compound	space group	method	unit cell volume [Å³]	number of formula units Z
MnFe₂Pd	P4/mmm	r²SCAN	215.7	4